Computed values

DFT (r2SCAN) predicts that a (001) slab of triclinic NaCuZr2F11 (sodium copper zirconium fluoride) in P-1, No. 2 (outermost layer half a plane of Na, subsurface F, from the bulk band edges) has a valence band maximum below the vacuum level of 7.3 eV. DFT (r2SCAN) gives orthorhombic Sc2MnCo2 intermetallic in Immm, No. 71 a bare conduction-electron plasma energy Ep of 3.57 eV, a smallest eigenvalue of the unscreened plasma frequency tensor of 3.25 eV, a lowest plasmon excitation energy of 13.45 eV, a solar absorptance of an opaque sample of 43 %, a VLT (10 nm film) of 20 % and a spectral width of the hyperbolic regime of 0.00 eV.